First-principles data

Within r²SCAN+DMFT at 600 K with a fixed double counting, paramagnetic, Zr2Co3RhIn2 (Pn-3m) (double counting: fixed, bands: r2scan, kelvin: 600) is found to have an energy gap from paramagnetic DMFT of 0.0 eV, a largest PM-state long-lived site magnetic moment along one axis calculated with DMFT of 0.58 Bohr magnetons and a maximum DMFT instantaneous local moment √⟨m_z²⟩ of 1.48 Bohr magnetons.
Within PBEsol+DMFT at 600 K with a fixed double counting, paramagnetic, Co2Te3 (P-31c) (double counting: fixed, bands: pbesol, kelvin: 600) is found to have an energy gap from paramagnetic DMFT of 0.0 eV, a DMFT mass enhancement of 1.53, a Sommerfeld parameter γ per f.u. in dynamical mean-field theory (DMFT) of 14.0 mJ/(mol K²), a largest PM-state long-lived site magnetic moment along one axis calculated with DMFT of 0.61 Bohr magnetons and a maximum DMFT instantaneous local moment √⟨m_z²⟩ of 1.48 Bohr magnetons.
orthorhombic YNiO3 (j: 0.3, double counting: following, bands: pbesol, kelvin: 600) was studied in PBEsol+DMFT at 600 K with J = 0.3 eV, paramagnetic, where its energy gap from paramagnetic DMFT equals 0.0 eV, its largest PM-state long-lived site magnetic moment along one axis calculated with DMFT equals 1.02 Bohr magnetons and its maximum DMFT instantaneous local moment √⟨m_z²⟩ equals 1.43 Bohr magnetons.
Within r²SCAN+DMFT at 600 K with a fixed double counting, paramagnetic, ErCoIn5 (P4/mmm) (remark: 4f levels left out; 4f moments left out) is found to have an energy gap from paramagnetic DMFT of 0.0 eV, a DMFT mass enhancement of 1.17, a Sommerfeld parameter γ per f.u. in dynamical mean-field theory (DMFT) of 6.1 mJ/(mol K²), a DMFT instantaneous local magnetic moment of 1.373 Bohr magnetons and a DMFT persistent local moment of 0.12 Bohr magnetons.
Within PBEsol+DMFT at 600 K with a fixed double counting, paramagnetic, TaFeB (P-62m) (double counting: fixed, bands: pbesol, kelvin: 600) is found to have an energy gap from paramagnetic DMFT of 0.0 eV, a DMFT mass enhancement of 1.59, a Sommerfeld parameter γ per f.u. in dynamical mean-field theory (DMFT) of 6.4 mJ/(mol K²), a largest PM-state long-lived site magnetic moment along one axis calculated with DMFT of 0.48 Bohr magnetons and a maximum DMFT instantaneous local moment √⟨m_z²⟩ of 1.77 Bohr magnetons.
Within PBEsol+DMFT at 600 K with a fixed double counting, paramagnetic, ZrFeSi (Pnma) (double counting: fixed, bands: pbesol, kelvin: 600) is found to have an energy gap from paramagnetic DMFT of 0.0 eV, a DMFT mass enhancement of 2.90, a Sommerfeld parameter γ per f.u. in dynamical mean-field theory (DMFT) of 35.1 mJ/(mol K²), a largest PM-state long-lived site magnetic moment along one axis calculated with DMFT of 1.40 Bohr magnetons and a maximum DMFT instantaneous local moment √⟨m_z²⟩ of 2.11 Bohr magnetons.
Within PBEsol+DMFT at 600 K with a fixed double counting, paramagnetic, Mn2RhPb (I-4m2) is found to have an energy gap from paramagnetic DMFT of 0.0 eV, a maximum DMFT instantaneous local moment √⟨m_z²⟩ of 3.86 Bohr magnetons and a largest PM-state long-lived site magnetic moment along one axis calculated with DMFT of 3.74 Bohr magnetons.
Within r²SCAN+DMFT at 600 K with a fixed double counting, paramagnetic, Ni3Pd13Te2 (C2/m) (double counting: fixed, bands: r2scan, kelvin: 600) is found to have an energy gap from paramagnetic DMFT of 0.0 eV, a largest PM-state long-lived site magnetic moment along one axis calculated with DMFT of 0.69 Bohr magnetons and a maximum DMFT instantaneous local moment √⟨m_z²⟩ of 1.07 Bohr magnetons.